Compound; Space group; Case; Theory; Remark; Result; measured
barium cadmium fluoride (BaCd2F7); No. 139; -; r²SCAN; -; "energy above hull 51 meV/atom; cohesive energy 3.74 eV/atom; states at Fermi level 0.85 per eV per atom; unenhanced Sommerfeld coefficient 20.0 mJ/(mol K²); density 6.01 g/cm³"; -
yttrium ruthenium silicide (Y2RuSi); No. 38; -; r²SCAN; -; "energy above hull 53 meV/atom; cohesive energy 5.46 eV/atom; states at Fermi level 0.54 per eV per atom; unenhanced Sommerfeld coefficient 5.08 mJ/(mol K²); density 5.81 g/cm³"; -
NbFe4Cu; F-43m; -; r²SCAN; -; "energy above hull 108 meV/atom; cohesive energy 4.74 eV/atom; states at Fermi level 1.07 per eV per atom; unenhanced Sommerfeld coefficient 15.18 mJ/(mol K²); density 8.29 g/cm³"; -
Ce4CNH2; No. 10; -; r²SCAN; -; "energy above hull 13 meV/atom; cohesive energy 4.88 eV/atom; states at Fermi level 0.98 per eV per atom; unenhanced Sommerfeld coefficient 18.40 mJ/(mol K²); density 7.11 g/cm³"; -
Ba3Ge2N2; No. 11; -; r2SCAN+rVV10; -; "vibrational entropy (50 K) 35.7 J/(mol K); vibrational entropy (100 K) 96.6 J/(mol K); vibrational entropy (200 K) 186.9 J/(mol K); vibrational entropy (298 K) 247.8 J/(mol K); vibrational entropy (600 K) 363.3 J/(mol K); vibrational entropy (1000 K) 451.5 J/(mol K)"; -
YPd2Ag; Fm-3m; -; r²SCAN; -; "energy above hull 88 meV/atom; cohesive energy 4.42 eV/atom; states at Fermi level 0.51 per eV per atom; unenhanced Sommerfeld coefficient 4.84 mJ/(mol K²); density 9.24 g/cm³"; -
lanthanum palladium gallium silicide (LaPd2GaSi); No. 129; -; r²SCAN; -; "energy above hull 0.0 meV/atom; cohesive energy 4.85 eV/atom; states at Fermi level 0.66 per eV per atom; unenhanced Sommerfeld coefficient 7.75 mJ/(mol K²); density 7.89 g/cm³"; -
amorphous BC (atomic ratio B:C = 15:85, ρ = 3.274 g/cm³); -; -; r2SCAN+rVV10; "a learned potential made the glass; the glass is under strong stress"; "vibrational entropy at 300 K 0.453 k_B per atom; zero-point energy 168 meV/atom"; -
Ti-Au compound TiAu2; No. 139; (101)-oriented surface, 15.8 Å thick film; PBEsol+DMFT; -; electronic heat capacity coefficient γ 14.604 mJ/(mol K²); -
K3As2Te4; P21/c; -; r2SCAN, harmonic, at constant volume; -; harmonic heat capacity at 298 K by r2SCAN 218.7 J/(mol K); -
ordered In0.6Al0.4P; No. 119; -; PET-OMAD-S (machine-learned potential); -; "lowest optical phonon at the zone centre (negative if imaginary) 54.85 cm⁻¹; mean linear thermal expansion coefficient at 300 K 2.387 10⁻⁶/K; mean Grüneisen parameter at 300 K 0.330; heat capacity at constant pressure at 300 K 43.90 J/(mol K); entropy at 298.15 K 57.82 J/(mol K)"; -
scandium iron germanide (ScFe6Ge6); No. 191; -; r²SCAN; -; "energy above hull 0.0 meV/atom; cohesive energy 4.46 eV/atom; states at Fermi level 0.41 per eV per atom; unenhanced Sommerfeld coefficient 12.7 mJ/(mol K²); density 7.53 g/cm³"; -
Co-Ru-Pd compound CoRu2Pd3; No. 155; -; PBEsol+DMFT; -; electronic heat capacity coefficient γ 45.480 mJ/(mol K²); -
YCo2Si2; I4/mmm; -; PBEsol+DMFT; -; electronic heat capacity coefficient γ 8.015 mJ/(mol K²); -
Ag-Zn-Ga compound Ag2ZnGa; No. 225; -; r²SCAN; -; "energy above hull 76 meV/atom; cohesive energy 2.47 eV/atom; states at Fermi level 0.19 per eV per atom; unenhanced Sommerfeld coefficient 1.80 mJ/(mol K²); density 9.04 g/cm³"; -
MnOF; Imma; -; r2SCAN+U; -; "vibrational entropy (50 K) 3.3 J/(mol K); vibrational entropy (100 K) 14.4 J/(mol K); vibrational entropy (200 K) 39.3 J/(mol K); vibrational entropy (298 K) 60.6 J/(mol K); vibrational entropy (600 K) 106.2 J/(mol K); vibrational entropy (1000 K) 142.8 J/(mol K)"; -
Zr-Ru-Zn compound Zr5Ru6Zn; No. 71; -; r²SCAN; -; "energy above hull 0.0 meV/atom; cohesive energy 6.27 eV/atom; states at Fermi level 0.36 per eV per atom; unenhanced Sommerfeld coefficient 10.2 mJ/(mol K²); density 9.38 g/cm³"; -
InMo2N3; P-6m2; -; PET-MAD, harmonic, at constant volume, on a structure that the potential relaxed and DFT didn't; -; harmonic heat capacity at 298 K by a learned potential 113.4 J/(mol K); -
nickel tin antimonide (Ni3Sn2Sb); No. 63; (110)-oriented surface, 5.9 Å thick film; PBEsol+DMFT; -; electronic heat capacity coefficient γ 9.330 mJ/(mol K²); -
Zr-Ir-In compound Zr4Ir2In5; No. 10; -; r²SCAN; -; "energy above hull 31 meV/atom; cohesive energy 5.07 eV/atom; states at Fermi level 0.36 per eV per atom; unenhanced Sommerfeld coefficient 9.3 mJ/(mol K²); density 9.37 g/cm³; formation energy with spin-orbit coupling -0.612 eV/atom"; -
Heusler InNi2Zr; -; -; PBEsol+DMFT; -; electronic heat capacity coefficient γ 10.528 mJ/(mol K²); -
Ta7Fe6; R-3m; -; r²SCAN; -; "volume at 300 K 14.92 Å³/atom; density at 300 K 13.71 g/cm³; static bulk modulus 200 GPa; bulk modulus at 0 K 198 GPa; bulk modulus at 300 K 195 GPa; heat capacity at constant pressure at 300 K 312 J/(mol K)"; -
calcium tungsten oxide (CaW2O6); No. 12; -; r2SCAN+U; -; "isochoric heat capacity (50 K) 28.8 J/(mol K); isochoric heat capacity (100 K) 72.0 J/(mol K); isochoric heat capacity (200 K) 133.2 J/(mol K); isochoric heat capacity (298 K) 168.3 J/(mol K); isochoric heat capacity (600 K) 207.0 J/(mol K); isochoric heat capacity (1000 K) 217.8 J/(mol K)"; -
zirconium rhodium silicide (Zr2Rh3Si); No. 166; -; r²SCAN; -; "energy above hull 80 meV/atom; cohesive energy 6.33 eV/atom; states at Fermi level 0.52 per eV per atom; unenhanced Sommerfeld coefficient 7.38 mJ/(mol K²); density 9.05 g/cm³"; -
La4Se3; R-3m; -; r2SCAN+rVV10; -; "energy above hull 74 meV/atom; cohesive energy 5.45 eV/atom; states at Fermi level 0.53 per eV per atom; unenhanced Sommerfeld coefficient 8.68 mJ/(mol K²); density 6.07 g/cm³"; -
Ba-Pd-Ag compound Ba6PdAg3; No. 14; -; r²SCAN; -; "energy above hull 46 meV/atom; cohesive energy 2.75 eV/atom; states at Fermi level 0.63 per eV per atom; unenhanced Sommerfeld coefficient 14.9 mJ/(mol K²); density 4.85 g/cm³"; -
Ti-Ru-Sn compound Ti2Ru3Sn; No. 123; -; r²SCAN; -; "energy above hull 91 meV/atom; cohesive energy 5.87 eV/atom; states at Fermi level 0.21 per eV per atom; unenhanced Sommerfeld coefficient 3.00 mJ/(mol K²); density 9.52 g/cm³; formation energy with spin-orbit coupling -0.618 eV/atom"; -
Ba-Cu-Bi compound BaCuBi; No. 187; -; r2SCAN+rVV10; -; "energy above hull 77 meV/atom; cohesive energy 3.63 eV/atom; states at Fermi level 0.09 per eV per atom; unenhanced Sommerfeld coefficient 0.60 mJ/(mol K²); density 7.48 g/cm³; formation energy with spin-orbit coupling -0.639 eV/atom"; -
CrRuFeGa; F-43m; on the lattice of CrRuFeAl; PBEsol+DMFT; -; electronic heat capacity coefficient γ 28.116 mJ/(mol K²); -
Cr-Cu-Ga compound CrCu5Ga2; No. 123; -; r²SCAN; -; "energy above hull 56 meV/atom; cohesive energy 3.62 eV/atom; states at Fermi level 0.28 per eV per atom; unenhanced Sommerfeld coefficient 5.28 mJ/(mol K²); density 8.36 g/cm³"; -
thorium neptunium sulfide (ThNpS3); No. 62; -; r²SCAN; -; "energy above hull 0.0 meV/atom; cohesive energy 6.06 eV/atom; states at Fermi level 0.08 per eV per atom; unenhanced Sommerfeld coefficient 0.95 mJ/(mol K²); density 8.00 g/cm³; formation energy with spin-orbit coupling -2.182 eV/atom"; -
Ti3C2Ge; P63/mmc; -1.6% biaxial strain in the (0001) plane; PBEsol+DMFT; -; electronic heat capacity coefficient γ 6.318 mJ/(mol K²); unstrained Ti3C2Ge (MAX phase, P63/mmc): Sommerfeld coefficient 6.42 mJ/(mol K²) (low-temperature heat capacity)